Calculated properties

Q: What does r²SCAN give for YPd<sub>2</sub>B<sub>2</sub>C (I4/mmm)?
A: The electronic DOS at the Fermi energy is 0.47 per eV per atom.